DFT results

chalcopyrite lithium indium diselenide; the RPA on the bulk modulus (on r²SCAN's orbitals); B_0 (RPA) 36 GPa